Computed values

We ran r²SCAN with HSE06 band edges on N$_{O}$ in ordered Ba$_{0.5}$Sr$_{0.5}$O (space group R$\bar{3}$m) (in the growth regime where the defect forms most readily) and found that its formation energy with the Fermi level at midgap is 1.29 eV.

When Ho$_{Li}$ in HILi$_{2}$O (space group Pnma) (in the growth regime where the defect forms most readily) is calculated with r²SCAN with HSE06 band edges, the formation energy with the Fermi level at midgap is 4.82 eV.

We ran r²SCAN+rVV10 with HSE06 band edges on O$_{As}$ in AlAs$_{3}$In$_{2}$ (space group I$\bar{4}$m2) (4f position, fractional coordinates 0, 0.5, 0.57, optimal growth conditions for forming this defect) and found that its formation energy with the Fermi level at midgap is 2.92 eV.

When I$_{i}$ in FeOCl-type titanium nitride iodide (in equilibrium with the competing phases the host would decompose into) is calculated with r²SCAN+rVV10 with HSE06 band edges, the formation energy with the Fermi level at midgap is 2.07 eV.